[r2SCAN meta-GGA] NaZn2BO4 (Pmn21): density = 4.66 g/cm³, cohesive energy = 4.70 eV/atom